Simulation summary

1. C1 Fe2 P1 Sc1 (Cmcm), neutral antisite iron on the phosphorus sublattice, supercell of 30 atoms: MS-PBEl average DOS within approximately ±0.4 eV of the Fermi level 0.557 states/eV per atom
2. Co4Ni2Pt3 (C2/m): GGA-PBEsol average DOS within approximately ±0.4 eV of the Fermi level 1.050 states/eV per atom, spin polarization P close to the Fermi level -59.93 %, G_VRH 117.6 GPa, Young's modulus E in the Hill approximation 304.6 GPa, highest Γ-point phonon frequency of the simulation cell 291.7 cm⁻¹, maximum local spin moment 1.853 μB
3. GeSbTe3, S substituting for Te (next to 1 Ge and 2 Sb) in a sheet, 16.7% S: HSE average DOS within approximately ±0.4 eV of the Fermi level 0.357 states/eV per atom
4. S3 Ti1 V1 (P21/m), phosphorus at the sulfur position (4-fold site), 1 in every 18 substituted: DFT-LDA average DOS within approximately ±0.4 eV of the Fermi level 0.653 states/eV per atom
5. SnSi7 (R-3m): vdW-DF2 average DOS within approximately ±0.4 eV of the Fermi level 0.172 states/eV per atom
6. Ag1 Bi6 Pt1 (R-3): HSE (remark: doubtful) average DOS within approximately ±0.4 eV of the Fermi level 0.391 states/eV per atom
7. Ag1 In1 Sc4 Zn2 (R-3m): GGA-PBEsol average DOS within approximately ±0.4 eV of the Fermi level 0.881 states/eV per atom
8. Ni4 Sn1 Y1 (Cmmm): DFT-LDA average DOS within approximately ±0.4 eV of the Fermi level 0.783 states/eV per atom